{"formula": "LaV0.75Pd0.25O3", "sg": "P21/c", "case": "random alloy", "xc": "r2SCAN+U", "average magnitude of the local Pd spin moment (atomic spheres) [μ_B]": 0.62, "average magnitude of the local V spin moment (atomic spheres) [μ_B]": 1.25}
{"formula": "Pb0.625Fe0.375S", "sg": "Fm-3m", "case": "random alloy", "xc": "r2SCAN+rVV10", "remark": "The cell didn't keep the structure that is given, since its atoms moved up to 1.3 Å from their sites and it was strained by 6%, so its values are those of a distorted form", "average magnitude of the local Fe spin moment (atomic spheres) [μ_B]": 3.26}
{"formula": "Zr₂.₂₅Rh₀.₇₅N₄", "sg": "#62", "case": "chemically disordered alloy", "xc": "DFT (r2SCAN)", "average magnitude of the local Rh spin moment (atomic spheres) [μ_B]": 0.12}
{"formula": "Ni₃Pt₀.₂₅Al₀.₇₅", "sg": "#221", "case": "chemically disordered alloy", "xc": "DFT (r2SCAN)", "average magnitude of the local Ni spin moment (atomic spheres) [μ_B]": 0.48, "average magnitude of the local Pt spin moment (atomic spheres) [μ_B]": 0.33}
{"formula": "Zn(V₀.₂₅Cr₀.₇₅)₂O₄", "sg": "#227", "case": "chemically disordered alloy", "xc": "r2SCAN+U", "average magnitude of the local Cr spin moment (atomic spheres) [μ_B]": 2.43, "average magnitude of the local V spin moment (atomic spheres) [μ_B]": 1.51}
{"formula": "SrMo₀.₅Ge₀.₅O₃", "sg": "#123", "case": "chemically disordered alloy", "xc": "r2SCAN+U", "average magnitude of the local Mo spin moment (atomic spheres) [μ_B]": 1.02}